DFT results

| compound | space group | observed | method | remark | result |
|---|---|---|---|---|---|
| CdBeSSe | P3m1, #156 | - | rSCAN | - | calculated smallest direct gap 2.397 eV |
| Cs₂NaTiF₆ | C2/m, #12 | - | r2SCAN+U | - | density 4.27 g/cm³; energy above competing phases -33 meV/atom |
| CdCN₂ | R3̄m, #166 | - | r2SCAN | doubtful | hole mass (harmonic mean over directions) 0.858 m_e |
| rock-salt NaF | Fm-3m | band gap = 11.6 eV (NaCl structure) | r2SCAN+rVV10 | - | calculated smallest direct gap 7.409 eV |